* Cd2STe [Pmc2_1, No. 26]: Stillinger-Weber (force field) volume of the conventional unit cell 232.8 Å³, number of formula units Z 2